At the DFT-PBEsol level, HgAl2S4 (space group I-4) shows a lowest optical phonon at the zone centre (negative if imaginary) of 65.66 cm⁻¹, a mean lattice thermal conductivity at 300 K of 3.201 W/(m K), a lattice thermal conductivity across the c axis at 300 K of 3.190 W/(m K), a lattice thermal conductivity along the c axis at 300 K of 3.223 W/(m K) and a mean lattice thermal conductivity at 300 K with a single isotope of each element of 3.215 W/(m K).
According to VASP (PBEsol), Nb-doped WS2 (10^20.7 cm⁻³) grown at 900 °C with an anion share of 0.8 has a log10 of the holes per cm³ of 20.70, a log10 of the solubility per cm³ of 20.81 and a supersaturation of -0.0826 eV.
According to WC, Ga2AlPSb2 (space group I-4m2, #119) has a hole mass (harmonic mean over directions) of 0.107 m_e.
According to DFT-r2SCAN, Tl3Fe4F13 (space group I4/mmm) (remark: the magnetic order is undecided) has a largest atomic moment of 3.68 μB, a magnetisation of 0.00 T and a size of the spin polarisation at Fermi level of 1 %.
At the r2SCAN+rVV10 level, AsTe4I (space group P3m1) shows a hole mass in the heaviest direction of 0.83 mₑ, a density-of-states mass of the holes of 1.72 mₑ, a holes' distance to the next band at their edge of 0.50 eV, a holes' least distance to the next band, among the states near their edge of 0.34 eV and a mean mass of the heavier carrier of 0.54 mₑ.
At the HSEsol level, Ba3SiTeS4 (space group Pnma, #62) shows an energy of formation of -1.89 eV per atom.
According to DFT-r2SCAN, SrC4O4 (space group C2/m, #12) has an energy of formation of -1.23 eV per atom.
At the r2SCAN+rVV10 level, ThTe2 (space group P4/nmm, #129) shows a net moment of 0.00 μB per atom.
According to r2SCAN+rVV10, Li2LaAgP2 (space group P3m1) has a density of 4.93 g/cm³ and an energy above competing phases of -15 meV/atom.
At the r2SCAN+rVV10 level, LiBF4 (space group R-3, #148) shows a density of 2.59 g/cm³, an energy above competing phases of 65 meV/atom and a cohesive energy of 5.05 eV/atom. Experiment gives LiBF4 (P3121) a density of 1.967 g/cm³.
At the DFT-r2SCAN level, ScTa3 (space group Fm-3m, #225) shows an energy of formation of 0.23 eV per atom.
At the DFT-PBEsol level, CsCl-type YZn ([001] axis strained uniaxially by -3%) shows a lowest optical phonon at the zone centre (negative if imaginary) of 148.6 cm⁻¹.
According to a test of r2SCAN's magnetic order (no splitting calculated), TcO(SO4) (space group C2/c, #15) has a mean altermagnetic splitting in HSE06 of 0.000 eV.
According to DFT-r2SCAN, FeSeS (space group P213, #198) has a net moment of 0.00 μB per atom.
At the WC level, AlN shows a hole mass (harmonic mean over directions) of 0.659 m_e.
At the optB86b-vdW level, TlSe-type TlS shows a density of 7.54 g/cm³ and an energy above competing phases of 28 meV/atom. Measurements on it find a density of 7.62 g/cm³ (tetragonal).
At the RPBE level, ordered Cd0.5Zn0.5S (space group P-4m2, #115) shows a volume of 23.8 Å³ per atom.
At the r2SCAN+rVV10 level, Ca3Tl (space group Fm-3m, #225) shows an energy of formation of -0.21 eV per atom.
According to r2SCAN+rVV10, BaFeCu5Sb2 (space group P4/mmm, #123) has a largest atomic moment of 2.95 μB, a magnetisation of 0.00 T, a size of the spin polarisation at Fermi level of 0.0 % and a lead of parallel spins over the best other order of -51 meV per magnetic atom.
At the DFT-r2SCAN level, MnSiB (space group Pnma) shows an energy of formation of -0.18 eV per atom.
According to r2SCAN+D3(BJ), CdCl2-type CdBr2 (space group R-3m) (+3% uniaxial strain along [11-20]) has a calculated smallest direct gap of 3.442 eV. In the lab, unstrained CdBr2 (R-3m) shows a band gap of 4.5 eV.
According to DFT-r2SCAN, LiFePt2 (space group I4/mmm, #139) has a volume of 13.5 Å³ per atom.
At the DFT-HSE06 level, ordered GaSb0.5P0.5 (space group I-42d, #122) shows a calculated least direct gap of 1.58 eV, a density of 5.01 g/cm³ and an energy above competing phases of 39 meV/atom.
At the DFT-r2SCAN level, ScGaO3 (space group P63/mmc, #194) (remark: without LO-TO splitting) shows a top optical phonon of 692 cm⁻¹.
According to DFT-r2SCAN, YNiSi2 (space group Cmcm, #63) has an energy of formation of -0.87 eV per atom.
According to DFT (LDA), Rb3AgCl4 (space group Pm-3m, #221) has a bulk modulus of 28 GPa.
At the r2SCAN+D3(BJ) level, Cu2WP2Cl2 (space group Fmm2, #42) shows a lattice constant a of 7.473 Å, a lattice constant b of 7.946 Å, a lattice constant c of 10.26 Å, a density of 4.840 g/cm³, a mean distance to the nearest neighbour of 2.264 Å and a mean spacing of the layers of 5.128 Å.
At the DFT-r2SCAN level, CaBi3 (space group Pmma, #51) shows a density of 8.67 g/cm³, an energy above competing phases of 96 meV/atom, a cohesive energy of 2.61 eV/atom and a states at Fermi level of 0.47 per eV per atom.
At the DFT-HSE06 level, Li2HfI6 (space group R3) shows a calculated least direct gap of 2.99 eV.
According to DFT-PBE, Ca2MnP2 (space group Ibam, #72) has a net moment of 0.00 μB per atom.
According to r2SCAN+rVV10, the Au2InGa2Sn(0001) surface (space group R3m, #160) has a surface energy of 0.69 J/m².
At the DFT (LDA) level, rock-salt NaCl (space group Fm-3m) shows a bulk modulus of 33 GPa. When it is measured, the bulk modulus is 24.9 GPa.